molybdenite (MoS<sub>2</sub>) (P6<sub>3</sub>/mmc, hexagonal), Cl<sub>S</sub>-Vac<sub>Mo</sub> associate
functional: DFT (r2SCAN)
remark: Cl_S–v_Mo(-3) may not be converged; v_Mo(-3) may not be converged
E<sub>bind</sub> (Cl<sub>S</sub> (q = 0) + Vac<sub>Mo</sub> (q = -3) ⇌ (Cl<sub>S</sub>–Vac<sub>Mo</sub>) (q = -3), positive means attraction): 2.10 eV

hexagonal La<sub>2</sub>O<sub>3</sub>, Ge<sub>La</sub>-Vac<sub>La</sub> associate
functional: PBE0
remark: the host may rearrange around Ge_La–v_La(+1); Ge_La–v_La can rearrange into a lower defect; the host may rearrange around v_La(0)
E<sub>bind</sub> (Ge<sub>La</sub> (q = +1) + Vac<sub>La</sub> (q = 0) ⇌ (Ge<sub>La</sub>–Vac<sub>La</sub>) (q = +1), positive means attraction): 0.60 eV

monoclinic ZrO2 (P21/c), Al on Zr's site next to Al on Zr's site
functional: hybrid DFT (HSE06)
E<sub>bind</sub> (Fermi level in the middle of the gap, positive means attraction): 0.08 eV
E<sub>bind</sub> (Fermi level at the conduction band minimum, positive means attraction): 0.08 eV
E<sub>bind</sub> (neutral defects, positive means attraction): 1.89 eV

CaF<sub>2</sub> (Fm-3m, cubic), O<sub>F</sub>-O<sub>F</sub> associate
functional: hybrid DFT (HSE06)
remark: the host may rearrange around O_F(+1)
E<sub>bind</sub> (O<sub>F</sub> (q = +1) + O<sub>F</sub> (q = +1) ⇌ (O<sub>F</sub>–O<sub>F</sub>) (q = +2), positive means attraction): 3.87 eV
E<sub>bind</sub> (O<sub>F</sub> (q = 0) + O<sub>F</sub> (q = +1) ⇌ (O<sub>F</sub>–O<sub>F</sub>) (q = +1), positive means attraction): 3.75 eV

zinc-blende ZnS (F-43m), vacancy of Zn next to interstitial H
functional: hybrid DFT (HSE06)
remark: the host may rearrange around v_Zn–H_i(+1)
E<sub>bind</sub> (Vac<sub>Zn</sub> (q = 0) + H<sub>i</sub> (q = +1) ⇌ (Vac<sub>Zn</sub>–H<sub>i</sub>) (q = +1), positive means attraction): 1.47 eV

zircon-type HfSiO<sub>4</sub>, N<sub>O</sub>-P<sub>Si</sub> associate
functional: PBE0
remark: N_O–P_Si(+5) may not be converged
E<sub>bind</sub> (N<sub>O</sub> (q = +4) + P<sub>Si</sub> (q = +1) ⇌ (N<sub>O</sub>–P<sub>Si</sub>) (q = +5), positive means attraction): -0.74 eV

rutile GeO2 (P42/mnm), Si on Ge's site next to Si on Ge's site
functional: hybrid DFT (HSE06)
E<sub>bind</sub> (Si<sub>Ge</sub> (q = 0) + Si<sub>Ge</sub> (q = 0) ⇌ (Si<sub>Ge</sub>–Si<sub>Ge</sub>) (q = 0), positive means attraction): -0.03 eV

corundum (Al<sub>2</sub>O<sub>3</sub>), Zn<sub>Al</sub>-Zr<sub>Al</sub> associate
functional: hybrid DFT (HSE06)
remark: Zn_Al–Zr_Al(-3) has rearranged away from the named sites; some electrons of Zn_Al–Zr_Al(-3) may be the host's own
E<sub>bind</sub> (Fermi level at the conduction band minimum, positive means attraction): -0.06 eV

InP, C<sub>P</sub>-Se<sub>P</sub> associate
functional: hybrid DFT (HSE06)
E<sub>bind</sub> (Fermi level at the valence band maximum, positive means attraction): 0.33 eV
E<sub>bind</sub> (Fermi level in the middle of the gap, positive means attraction): 0.33 eV
E<sub>bind</sub> (Fermi level at the conduction band minimum, positive means attraction): 0.33 eV
E<sub>bind</sub> (neutral defects, positive means attraction): 1.68 eV

α-quartz SiO2 (P3221), Ga on Si's site next to Mg on Si's site
functional: DFT (r2SCAN)
E<sub>bind</sub> (Ga<sub>Si</sub> (q = -1) + Mg<sub>Si</sub> (q = -1) ⇌ (Ga<sub>Si</sub>–Mg<sub>Si</sub>) (q = -2), positive means attraction): -0.50 eV

c-In<sub>2</sub>O<sub>3</sub>, C<sub>O</sub>-W<sub>In</sub> associate
functional: hybrid DFT (HSE06)
remark: the host may rearrange around C_O–W_In(+8); C_O–W_In(+8) may not be converged; C_O(+6) may not be converged; a level of C_O–W_In may be missing
E<sub>bind</sub> (Fermi level at the host's own trapped hole's level, positive means attraction): -6.15 eV

monoclinic HfO<sub>2</sub> (P2<sub>1</sub>/c, monoclinic), Si<sub>Hf</sub>-H<sub>i</sub> associate
functional: PBE0
E<sub>bind</sub> (Si<sub>Hf</sub> (q = 0) + H<sub>i</sub> (q = +1) ⇌ (Si<sub>Hf</sub>–H<sub>i</sub>) (q = +1), positive means attraction): 0.69 eV
E<sub>bind</sub> (Si<sub>Hf</sub> (q = 0) + H<sub>i</sub> (q = -1) ⇌ (Si<sub>Hf</sub>–H<sub>i</sub>) (q = -1), positive means attraction): 1.87 eV

Si<sub>2</sub>N<sub>2</sub>O (Cmc2<sub>1</sub>, orthorhombic), B<sub>Si</sub>-B<sub>Si</sub> associate
functional: hybrid DFT (HSE06)
remark: the host may rearrange around B_Si–B_Si(0)
E<sub>bind</sub> (neutral defects, positive means attraction): 1.26 eV

MgO, Ga<sub>Mg</sub>-N<sub>O</sub> associate
functional: hybrid DFT (HSE06)
E<sub>bind</sub> (Fermi level in the middle of the gap, positive means attraction): 1.18 eV
E<sub>bind</sub> (Fermi level at the conduction band minimum, positive means attraction): -0.12 eV
E<sub>bind</sub> (neutral defects, positive means attraction): 4.65 eV

cubic BAs (F-43m), C on As's site next to a vacancy of As
functional: DFT (r2SCAN)
remark: C_As–v_As(-1) can rearrange into a lower defect; v_As(0) can rearrange into a lower defect
E<sub>bind</sub> (C<sub>As</sub> (q = -1) + Vac<sub>As</sub> (q = 0) ⇌ (C<sub>As</sub>–Vac<sub>As</sub>) (q = -1), positive means attraction): 0.53 eV

ordered Hf<sub>0.5</sub>Zr<sub>0.5</sub>O<sub>2</sub> (Pc, monoclinic), Ti<sub>Hf</sub>-Y<sub>Hf</sub> associate, an ordered alloy
functional: hybrid DFT (HSE06)
E<sub>bind</sub> (Fermi level in the middle of the gap, positive means attraction): 0.14 eV
E<sub>bind</sub> (Fermi level at the conduction band minimum, positive means attraction): -0.29 eV
E<sub>bind</sub> (neutral defects, positive means attraction): 0.27 eV

Si, In<sub>Si</sub>-Se<sub>Si</sub> associate
functional: hybrid DFT (HSE06)
E<sub>bind</sub> (In<sub>Si</sub> (q = -1) + Se<sub>Si</sub> (q = +2) ⇌ (In<sub>Si</sub>–Se<sub>Si</sub>) (q = +1), positive means attraction): 1.59 eV
E<sub>bind</sub> (In<sub>Si</sub> (q = -1) + Se<sub>Si</sub> (q = +1) ⇌ (In<sub>Si</sub>–Se<sub>Si</sub>) (q = 0), positive means attraction): 1.19 eV

3C-SiC (F-43m), C on Si's site next to N on C's site
functional: DFT (r2SCAN)
E<sub>bind</sub> (C<sub>Si</sub> (q = 0) + N<sub>C</sub> (q = +1) ⇌ (C<sub>Si</sub>–N<sub>C</sub>) (q = +1), positive means attraction): 0.17 eV

GaN, Li<sub>Ga</sub>-Vac<sub>N</sub> associate
functional: DFT (r2SCAN)
E<sub>bind</sub> (Li<sub>Ga</sub> (q = 0) + Vac<sub>N</sub> (q = +1) ⇌ (Li<sub>Ga</sub>–Vac<sub>N</sub>) (q = +1), positive means attraction): 2.35 eV
E<sub>bind</sub> (Li<sub>Ga</sub> (q = -2) + Vac<sub>N</sub> (q = +1) ⇌ (Li<sub>Ga</sub>–Vac<sub>N</sub>) (q = -1), positive means attraction): 1.94 eV

beta-Ga<sub>2</sub>O<sub>3</sub>, Li<sub>Ga</sub>-Li<sub>Ga</sub> associate
functional: hybrid DFT (HSE06)
remark: Li_Ga–Li_Ga(-4) may not be converged
E<sub>bind</sub> (Li<sub>Ga</sub> (q = -2) + Li<sub>Ga</sub> (q = -2) ⇌ (Li<sub>Ga</sub>–Li<sub>Ga</sub>) (q = -4), positive means attraction): -1.49 eV

beta-Si<sub>3</sub>N<sub>4</sub>, Mg<sub>Si</sub>-H<sub>i</sub> associate
functional: hybrid DFT (HSE06)
E<sub>bind</sub> (Mg<sub>Si</sub> (q = -1) + H<sub>i</sub> (q = +1) ⇌ (Mg<sub>Si</sub>–H<sub>i</sub>) (q = 0), positive means attraction): 1.17 eV
E<sub>bind</sub> (Mg<sub>Si</sub> (q = -2) + H<sub>i</sub> (q = +1) ⇌ (Mg<sub>Si</sub>–H<sub>i</sub>) (q = -1), positive means attraction): 1.88 eV
E<sub>bind</sub> (Mg<sub>Si</sub> (q = -2) + H<sub>i</sub> (q = -1) ⇌ (Mg<sub>Si</sub>–H<sub>i</sub>) (q = -3), positive means attraction): -0.81 eV

zinc-blende Si<sub>0.5</sub>Ge<sub>0.5</sub>, Sb<sub>Si</sub>-Vac<sub>Si</sub> associate, an ordered alloy
functional: hybrid DFT (HSE06)
remark: Sb_Si–v_Si(+1) can rearrange into a lower defect; Sb_Si–v_Si can rearrange into a lower defect
E<sub>bind</sub> (Fermi level at the valence band maximum, positive means attraction): 0.25 eV

wurtzite ZnO (P63mc), Cl on O's site next to Mg on Zn's site
functional: hybrid DFT (HSE06)
E<sub>bind</sub> (Fermi level at the valence band maximum, positive means attraction): -0.12 eV
E<sub>bind</sub> (Fermi level in the middle of the gap, positive means attraction): -0.12 eV
E<sub>bind</sub> (Fermi level at the conduction band minimum, positive means attraction): -0.12 eV
E<sub>bind</sub> (neutral defects, positive means attraction): -0.12 eV

CdTe, Ag<sub>Cd</sub>-In<sub>Cd</sub> associate
functional: DFT (r2SCAN)
E<sub>bind</sub> (Ag<sub>Cd</sub> (q = -1) + In<sub>Cd</sub> (q = +1) ⇌ (Ag<sub>Cd</sub>–In<sub>Cd</sub>) (q = 0), positive means attraction): 0.31 eV

InGaZnO4 (P2/m), Sn on Ga's site next to a vacancy of Ga, an ordered alloy
functional: PBE0
remark: the host may rearrange around Sn_Ga–v_Ga(+1); the host may rearrange around v_Ga(0); v_Ga can rearrange into a lower defect
E<sub>bind</sub> (Sn<sub>Ga</sub> (q = +1) + Vac<sub>Ga</sub> (q = 0) ⇌ (Sn<sub>Ga</sub>–Vac<sub>Ga</sub>) (q = +1), positive means attraction): 0.38 eV

h-BN, C<sub>B</sub>-Vac<sub>B</sub> associate
functional: hybrid DFT (HSE06)
remark: v_B can rearrange into a lower defect
E<sub>bind</sub> (Fermi level at the valence band maximum, positive means attraction): 0.06 eV
E<sub>bind</sub> (Fermi level in the middle of the gap, positive means attraction): 1.83 eV
E<sub>bind</sub> (neutral defects, positive means attraction): 3.69 eV

rhombohedral perovskite LaAlO<sub>3</sub>, N<sub>O</sub>-Vac<sub>O</sub> associate
functional: hybrid DFT (HSE06)
E<sub>bind</sub> (N<sub>O</sub> (q = +1) + Vac<sub>O</sub> (q = +2) ⇌ (N<sub>O</sub>–Vac<sub>O</sub>) (q = +3), positive means attraction): 0.37 eV
E<sub>bind</sub> (N<sub>O</sub> (q = 0) + Vac<sub>O</sub> (q = +2) ⇌ (N<sub>O</sub>–Vac<sub>O</sub>) (q = +2), positive means attraction): 0.39 eV
E<sub>bind</sub> (N<sub>O</sub> (q = -1) + Vac<sub>O</sub> (q = +2) ⇌ (N<sub>O</sub>–Vac<sub>O</sub>) (q = +1), positive means attraction): 0.58 eV
E<sub>bind</sub> (N<sub>O</sub> (q = -1) + Vac<sub>O</sub> (q = +1) ⇌ (N<sub>O</sub>–Vac<sub>O</sub>) (q = 0), positive means attraction): 0.36 eV
E<sub>bind</sub> (N<sub>O</sub> (q = -1) + Vac<sub>O</sub> (q = 0) ⇌ (N<sub>O</sub>–Vac<sub>O</sub>) (q = -1), positive means attraction): 0.18 eV

tetragonal rutile SnO<sub>2</sub>, Ga<sub>Sn</sub>-H<sub>i</sub> associate
functional: PBE0
E<sub>bind</sub> (Ga<sub>Sn</sub> (q = 0) + H<sub>i</sub> (q = +1) ⇌ (Ga<sub>Sn</sub>–H<sub>i</sub>) (q = +1), positive means attraction): 0.38 eV
E<sub>bind</sub> (Ga<sub>Sn</sub> (q = -1) + H<sub>i</sub> (q = +1) ⇌ (Ga<sub>Sn</sub>–H<sub>i</sub>) (q = 0), positive means attraction): 0.80 eV